At the PBE+D3(BJ) level, CdSnCu2Se4 (space group C2) shows a cell volume V of 322.0 Å³, a number of atoms in the cell of 16 and a volume per atom of 20.12 Å³.